trititanium pentoxide (P2/c) by r2SCAN+U → mean Bader charge (Ti) 2.17 e, mean Bader charge (O) -1.30 e
GaSr<sub>2</sub>SbS<sub>5</sub> (Cmc2<sub>1</sub>) by DFT-r2SCAN → mean Bader charge (Sr) 1.56 e, mean Bader charge (Ga) 1.27 e, mean Bader charge (Sb) 1.28 e, mean Bader charge (S) -1.13 e
Sn<sub>2</sub>Au<sub>3</sub>Sb (C2/c) by DFT-r2SCAN → mean Bader charge (Au) -0.65 e, mean Bader charge (Sn) 0.73 e, mean Bader charge (Sb) 0.49 e
VCr<sub>2</sub>O<sub>5</sub> (I4<sub>1</sub>/amd) by r2SCAN+U → mean Bader charge (Cr) 1.88 e, mean Bader charge (V) 2.16 e, mean Bader charge (O) -1.18 e
IrCo<sub>5</sub>La<sub>12</sub> (C2/m) by r2SCAN+rVV10 → mean Bader charge (La) 0.80 e, mean Bader charge (Co) -1.53 e, mean Bader charge (Ir) -1.96 e
C<sub>12</sub>H<sub>8</sub>Hg<sub>2</sub>I<sub>4</sub>N<sub>6</sub> (P-1) by r2SCAN+rVV10 → mean Bader charge (Hg) 0.58 e, mean Bader charge (C) 0.36 e, mean Bader charge (N) -0.84 e, mean Bader charge (H) 0.10 e, mean Bader charge (I) -0.31 e
InAlP2 (P-4m2) by DFT-r2SCAN → mean Bader charge (In) 0.96 e, mean Bader charge (Al) 2.17 e, mean Bader charge (P) -1.57 e
InPd<sub>6</sub>Ba<sub>2</sub>B (R-3m) by DFT-r2SCAN → mean Bader charge (Ba) 1.26 e, mean Bader charge (Pd) -0.48 e, mean Bader charge (In) 0.25 e, mean Bader charge (B) 0.12 e
Ni5MnO4(BO3)2 (Pmc21) by r2SCAN+U → mean Bader charge (Ni) 1.37 e, mean Bader charge (Mn) 1.88 e, mean Bader charge (B) 2.41 e, mean Bader charge (O) -1.36 e
GaCu<sub>2</sub>Mg<sub>3</sub>Ca<sub>2</sub> (Cm) by DFT-r2SCAN → mean Bader charge (Ca) 1.29 e, mean Bader charge (Mg) 1.03 e, mean Bader charge (Cu) -1.84 e, mean Bader charge (Ga) -2.00 e
NaSbP<sub>2</sub>S<sub>6</sub> (P2<sub>1</sub>/c) by DFT-r2SCAN → mean Bader charge (Na) 0.89 e, mean Bader charge (Sb) 1.34 e, mean Bader charge (P) 1.35 e, mean Bader charge (S) -0.82 e
cesium hydrosulfide (I4/m) by r2SCAN+rVV10 → mean Bader charge (Cs) 0.81 e, mean Bader charge (H) -0.07 e, mean Bader charge (S) -0.74 e
AcCdKCl<sub>6</sub> (P-31c) by r2SCAN+rVV10 → mean Bader charge (K) 0.87 e, mean Bader charge (Cd) 1.23 e, mean Bader charge (Ac) 2.28 e, mean Bader charge (Cl) -0.73 e
Au<sub>3</sub>Cu<sub>2</sub>Ta (P4/mmm) by DFT-r2SCAN → mean Bader charge (Ta) 1.17 e, mean Bader charge (Cu) 0.33 e, mean Bader charge (Au) -0.61 e
Np<sub>3</sub>CeCs<sub>4</sub>Se<sub>8</sub> (R-3m) by r2SCAN+rVV10 → mean Bader charge (Cs) 0.77 e, mean Bader charge (Ce) 1.80 e, mean Bader charge (Np) 1.81 e, mean Bader charge (Se) -1.29 e
CoMgGeO<sub>4</sub> (Imma) by r2SCAN+U → mean Bader charge (Mg) 1.75 e, mean Bader charge (Co) 1.37 e, mean Bader charge (Ge) 2.49 e, mean Bader charge (O) -1.40 e
Ga<sub>2</sub>ZnTa (P4/mmm) by DFT-r2SCAN → mean Bader charge (Ta) 0.75 e, mean Bader charge (Zn) -0.15 e, mean Bader charge (Ga) -0.30 e
Ni<sub>6</sub>Nb<sub>5</sub>Ta<sub>2</sub> (R-3m) by DFT-r2SCAN → mean Bader charge (Ta) 0.61 e, mean Bader charge (Nb) 0.65 e, mean Bader charge (Ni) -0.75 e
NiCu (C2/m) by DFT-r2SCAN → mean Bader charge (Ni) -0.04 e, mean Bader charge (Cu) 0.04 e
Pd8In2Se (Immm) by DFT-r2SCAN → mean Bader charge (Pd) -0.19 e, mean Bader charge (In) 0.82 e, mean Bader charge (Se) -0.12 e
NaPaOSe2 (Cmcm) by DFT-r2SCAN → mean Bader charge (Na) 0.86 e, mean Bader charge (Pa) 2.48 e, mean Bader charge (O) -1.19 e, mean Bader charge (Se) -1.08 e
Au<sub>2</sub>YSi<sub>2</sub> (I4/mmm) by DFT-r2SCAN → mean Bader charge (Y) 1.77 e, mean Bader charge (Au) -0.96 e, mean Bader charge (Si) 0.08 e
YBiB<sub>2</sub>O<sub>6</sub> (R-3) by DFT-r2SCAN → mean Bader charge (Y) 2.33 e, mean Bader charge (Bi) 2.08 e, mean Bader charge (B) 2.41 e, mean Bader charge (O) -1.54 e
Ti<sub>5</sub>C<sub>4</sub>N (Immm) by DFT-r2SCAN → mean Bader charge (Ti) 1.82 e, mean Bader charge (C) -1.84 e, mean Bader charge (N) -1.74 e